β-Ga2O3 (20-1) surface (space group C2/m), Ga termination above O
functional: r2SCAN meta-GGA
Δz of surface Ga (positive away from the slab center): -0.63 Å

orthorhombic Y3Pt2Ga9 (011) surface (space group Immm), a half layer of Ga termination above Ga and Y
functional: r2SCAN meta-GGA
Δz of surface Ga (positive away from the slab center): -0.39 Å

orthorhombic Ca2Cu2Ga (011) surface (space group Immm), Ca termination above Cu
functional: r2SCAN meta-GGA
Δz of surface Ca (positive away from the slab center): 0.07 Å

orthorhombic Sr2C3 (010) surface (space group Fdd2), Sr termination above C
functional: r2SCAN meta-GGA
Δz of surface Sr (positive away from the slab center): -0.11 Å

cubic Ti6Rh7Al16 (100) surface (space group Fm-3m), a half layer of Rh termination above Ti
functional: r2SCAN meta-GGA
Δz of surface Rh (positive away from the slab center): -0.61 Å

monoclinic Ba2Ta6O15(TeO3)2 (20-1) surface (space group C2/m), a half layer of O termination above 3 O
functional: r2SCAN meta-GGA
Δz of surface O (positive away from the slab center): -0.22 Å

tetragonal Pr9Ga4 (110) surface (space group I4/m), Pr termination above Ga
functional: r2SCAN meta-GGA
Δz of surface Pr (positive away from the slab center): -0.20 Å

rhombohedral HgInPSe (11-20) surface (space group R3m), HgInPSe termination above HgInPSe
functional: r2SCAN+rVV10
Δz of surface Hg (positive away from the slab center): -0.50 Å
Δz of surface P (positive away from the slab center): 0.21 Å
Δz of surface In (positive away from the slab center): -0.54 Å
Δz of surface Se (positive away from the slab center): 0.29 Å